Calculations on orthorhombic FeS2 with PET-OMAD-S (machine-learned potential) yield a lowest q = 0 optical phonon frequency ν_opt (minus sign if imaginary) of 199.2 cm⁻¹, a mean linear thermal expansivity at 300 K of 7.475 ×10⁻⁶ K⁻¹, a Grüneisen γ(300 K) of 1.397, a molar heat capacity at constant pressure and 300 K of 61.80 J/(mol K) and an entropy (298.15 K) of 52.86 J/(mol K). Experimentally, FeS2 (Pnnm) has a heat capacity of 62 J/(mol K) (marcasite) and a standard entropy of 53.89 J/(mol K) (marcasite, 298.15 K). Experimentally, FeS2 (Pa-3) has a Grüneisen parameter of 1.47 (298 K, from measured expansion, compressibility, heat capacity). Experimentally, FeS2 (pyrite, Pa-3) has a linear thermal expansion coefficient of 9.25 10⁻⁶/K.
Calculations on Pt5InSi (space group No. 123) with r2SCAN yield an isochoric heat capacity CV at T = 50 K of 71.4 J/(mol K), an isochoric heat capacity CV at T = 100 K of 123.9 J/(mol K), an isochoric heat capacity CV at T = 200 K of 156.1 J/(mol K), an isochoric heat capacity CV at T = 298 K of 165.2 J/(mol K), an isochoric heat capacity CV at T = 600 K of 172.2 J/(mol K) and an isochoric heat capacity CV at T = 1000 K of 173.6 J/(mol K).
With r2SCAN, we obtain for LiYF4 (space group No. 88) a phonon contribution to the entropy (T = 50 K) of 7.2 J/(mol K), a phonon contribution to the entropy (T = 100 K) of 29.4 J/(mol K), a phonon contribution to the entropy (T = 200 K) of 83.4 J/(mol K), a phonon contribution to the entropy (T = 298 K) of 129.6 J/(mol K), a phonon contribution to the entropy (T = 600 K) of 224.4 J/(mol K) and a phonon contribution to the entropy (T = 1000 K) of 298.2 J/(mol K).
With r2SCAN, we obtain for Li5Pt2Si (space group No. 115) an energy above hull (E_hull) of 5 meV per atom, a crystal binding energy relative to isolated atoms of 3.59 eV/atom, a DOS(EF) of 0.27 per eV per atom, a γ_band of 5.04 mJ/(mol K²), a density of 7.06 g/cm^3 and a heat of formation with spin-orbit effects included of -0.583 eV/atom.